r²SCAN+rVV10 run on CrPuO₆ (space group C2, #5) finished: nearest-neighbour Cr–O distance = 1.64 angstrom, nearest-neighbour Pu–O distance = 1.74 angstrom
HSE06+BSE run on Li₂PtH₆ (lithium hexahydridoplatinate(IV)) (space group Fm-3m, #225) finished: lowest dipole-allowed exciton energy = 4.948 eV, BSE refractive index at 589 nm = 2.260
r2SCAN run on PtGaO4 (space group I41md) finished: average on-site IFC (Pt) = 730 N/m, average on-site IFC (Ga) = 236 N/m, average on-site IFC (O) = 267 N/m
r²SCAN with HSE06 band edges run on OsB₂ on top of 6H-SiC(0001) (remark: this method failed its lab check) finished: barrier height ΦBn = 1.64 eV, barrier height ΦBp = 1.27 eV
r2SCAN run on Ti3Ru2Ag2 (space group I4/mmm) finished: volume = 15.7 Å³/atom
HISS run on Zr7C2N5 (space group P-1), neutral H interstitial, 28-atom cell finished: electronic density of states near the Fermi level (within about 0.4 eV) = 0.236 states/eV per atom
r2SCAN run on Hf₂Pd₉Sb (space group P4/mmm, #123) finished: zz component of the Hf electric-field-gradient tensor in its principal axis system = -1.11 ×10²¹ V/m², asymmetry parameter η of the Hf EFG tensor = 0.00, magnitude of CQ(Hf) = 90.8 MHz, highest Hf NQR frequency = 19.5 MHz, zz component of the Sb electric-field-gradient tensor in its principal axis system = 5.76 ×10²¹ V/m², asymmetry parameter η of the Sb EFG tensor = 0.00
r2SCAN run on Sr2MgIr4Sb3 (space group P-4m2) finished: L* (CIELAB colour) = 77, CIELAB a* = -5, yellowness (b*) = 8, C* = 9